{"compound": "Ru2TiSb", "space_group": "I4/mmm", "method": "r²SCAN", "enthalpy of formation [eV atom⁻¹]": -0.47}
{"compound": "Sm7Ag33In8", "space_group": "F-43m", "method": "r²SCAN", "enthalpy of formation [eV atom⁻¹]": -0.22}
{"compound": "NaBF4", "space_group": "Pmn21", "method": "HSE", "enthalpy of formation [eV atom⁻¹]": -3.10, "experiment": "NaBF4 (Cmcm): formation enthalpy -1774 kJ/mol (single crystal, 298 K)"}
{"compound": "ScCo3C", "space_group": "P63/mmc", "method": "r²SCAN", "enthalpy of formation [eV atom⁻¹]": -0.07}